Computed values

rocksalt strontium oxide by DFT (r2SCAN) → unit cell volume (Z = 4) 138.1 Å³
Sn<sub>3</sub>ZnO<sub>4</sub> (Pm-3m) by MACE-MPA-0 (machine-learned potential) → unit cell volume 126.9 Å³, number of formula units Z 1, volume per atom 15.86 Å³